{"compound": "cubic RhDyLiSb", "space_group": "F4̄3m, #216", "method": "r²SCAN shifted to the HSE06 gap", "remark": "4f levels left out", "refractive index at long wavelengths": 4.10, "electronic permittivity": 16.8, "refractive index at 589 nm": 4.34, "onset of direct absorption at 1 per μm [eV]": 1.35, "computed onset above band gap [eV]": 0.30, "onset of direct absorption at 10 per μm [eV]": 1.39}
{"compound": "tetragonal MgLiPSe₄", "space_group": "I4̄, #82", "method": "r²SCAN+rVV10 shifted to the HSE06 gap", "refractive index at long wavelengths": 2.24, "electronic permittivity": 5.00, "refractive index at 589 nm": 2.35, "birefringence at long wavelengths": 0.111, "birefringence at 589 nm": 0.122, "Abbe number": 14}
{"compound": "hexagonal AlAuS₂", "space_group": "P6₃/mmc, #194", "method": "r²SCAN shifted to the HSE06 gap", "refractive index at long wavelengths": 2.63, "electronic permittivity": 6.90, "refractive index at 589 nm": 2.80, "birefringence at long wavelengths": 0.287, "birefringence at 589 nm": 0.268, "onset of direct absorption at 1 per μm [eV]": 2.91}
{"compound": "magnetoplumbite-type Al₁₂PbO₁₉", "method": "r²SCAN shifted to the HSE06 gap", "refractive index at long wavelengths": 1.81, "electronic permittivity": 3.29, "refractive index at 589 nm": 1.84, "birefringence at long wavelengths": 0.022, "birefringence at 589 nm": 0.025, "Abbe number": 50}